DFT results

At the isotropic Eliashberg theory in r2SCAN level, CaBe2Ge2-type Ni₂SmAs₂ shows a r2SCAN-based isotropic Migdal–Eliashberg critical temperature corrected for spin-orbit interaction where applicable of 0.6 K.
According to isotropic Eliashberg theory in r2SCAN, In₅AgLa (P4/mmm) has a r2SCAN-based isotropic Migdal–Eliashberg critical temperature corrected for spin-orbit interaction where applicable of 1.1 K.
According to Eliashberg theory (on r2SCAN's linear response, with PBEsol's spin-orbit correction), Hf₃YN₄ (R-3m) (spin-orbit: if heavy) has a r2SCAN-based isotropic Migdal–Eliashberg critical temperature corrected for spin-orbit interaction where applicable of 7.2 K, a T_c (anisotropic Eliashberg, r2SCAN, any SOC correction included) of 7.7 K, an electron-phonon coupling strength of 0.71, a logarithmically averaged phonon energy ħω_log of 25.9 meV, a Sommerfeld coefficient γ (r2SCAN, SOC-corrected where applicable) of 8.62 mJ/(mol K²) and a clean-limit λ_L (r2SCAN, SOC-corrected where applicable) of 36 nm.